First-principles data

Within r2SCAN, Mg2Ni3Ge (P63/mmc) is found to have a ⟨V$_{Bader}$⟩(Mg) of 5.7 Å3, a ⟨V$_{Bader}$⟩(Ni) of 16.9 Å3 and a ⟨V$_{Bader}$⟩(Ge) of 18.2 Å3.